Simulation summary

Compound & Symmetry & Theory & Result \\
\hline
K$_{2}$PdH$_{8}$F$_{12}$ & P$\bar{1}$ & r²SCAN+rVV10 & cell volume (Z = 1) 276.2 Å³ \\
KNb$_{3}$O$_{8}$ & Cmcm & BEEF-vdW & cell volume (Z = 4) 758.9 Å³; volume per atom 15.81 Å³ \\